DFT results

We ran r²SCAN on VTc (space group Pm-3m) and found that its C11 is 531 GPa, its C12 is 145 GPa and its C44 is 108 GPa.
When SrCaTa4Si8O28 (space group P1) is calculated with r²SCAN, the modulus of rigidity (G) is 54 GPa and the Young modulus is 135 GPa.
We ran r²SCAN on BCr3Fe3Ga2 (space group P-62m) and found that its modulus of rigidity (G) is 81 GPa and its Young modulus is 201 GPa.
When Y2SiP (space group Cmcm) is calculated with r²SCAN, the shortest Si–Si bond length is 2.53 Å and the nearest-neighbour bond length d(Y–P) is 2.70 Å.
We ran HSE06 + SOC on holes in Na2TeO4 (space group Pbcn) (remark: The holes are so heavy that they may hop rather than move in bands, which the calculation assumes) and found that its 900 K Seebeck coefficient when doped to 1e+18 carriers per cubic centimeter is 822 μV K⁻¹, its 900 K Seebeck coefficient when doped to 1e+19 carriers per cubic centimeter is 623 μV K⁻¹, its 900 K Seebeck coefficient when doped to 1e+20 carriers per cubic centimeter is 425 μV K⁻¹ and its 900 K Seebeck coefficient when doped to 1e+21 carriers per cubic centimeter is 227 μV K⁻¹.
When BaSb2Sn (space group P21/m) is calculated with r2SCAN+rVV10, the ρ is 6.05 g/cm3, the formation energy ΔE_cp relative to the most competing phases is 16 meV/atom, the energy of cohesion is 3.49 eV per atom and the D(E_F) is 0.04 per eV per atom.
We ran r2SCAN+rVV10 on Pm-3m BaMoO3(110) on P21/c HfO2(10-1), fit 2 and found that its closest atomic contact across the interface is 1.94 Å and its interface dipole barrier is 0.459 eV.
We ran r²SCAN on Hf3Ti2Al3 (space group P63/mcm) and found that its Hf 5d partial density of states at the Fermi level per eV per Hf atom is 1.10, its Ti 3d partial density of states at the Fermi level per eV per Ti atom is 1.16 and its Al 3p partial density of states at the Fermi level per eV per Al atom is 0.30.
When HoNiPb5 (space group Pm) is calculated with r²SCAN, the ρ is 10.92 g/cm3, the formation energy ΔE_cp relative to the most competing phases is 26 meV/atom and the D(E_F) is 0.63 per eV per atom.
We ran a dielectric-dependent hybrid + SOC on the β-Al0.25In0.25Ga1.5O3/β-Ga1.75Al0.25O3 interface, coherently strained to (010)-oriented β-In0.25Ga1.75O3 and found that its conduction-band edge of β-Ga1.75Al0.25O3 above that of β-Al0.25In0.25Ga1.5O3 is 0.195 eV, its calculated band gap E_g of β-Al0.25In0.25Ga1.5O3 is 4.90 eV and its calculated band gap E_g of β-Ga1.75Al0.25O3 is 5.05 eV.
We ran MACE-MPA-0+D3(BJ) (machine-learned potential) on the (100) surface of Sn2GeSiO8 (space group Imm2) (9.7 Å film) and found that its surface formation energy is 1.20 J m⁻².
When AuCd2LaPt (space group I4mm) is calculated with r²SCAN, the formation energy from the elements is -0.71 eV per atom.
We ran r2SCAN+rVV10 on N4P2SSi (space group Pc) and found that its formation energy from the elements is -0.63 eV per atom.
When Ca2O6PbSn (space group P21/c) is calculated with HSE, the hole effective mass (harmonic mean over directions) is 1.124 m_e and the highest zone-center phonon frequency of the computed cell is 685.3 1/cm.
We ran HSE on Ba on Si's site in amorphous Si3N4 (remark: this method failed its lab check in oxides; a learned potential made the glass) and found that its CTL standard deviation across sites, (0/-1), relative to E_VBM is 1.07 eV, its CTL standard deviation across sites, (-1/-2), relative to E_VBM is 0.45 eV and its CTL standard deviation across sites, (0/-2), relative to E_VBM is 0.71 eV.
We ran r2SCAN with the gap of HSE06, with independent particles on Al2As2TeZn (space group Pmn21) and found that its largest principal refractive index at 633 nm is 3.08.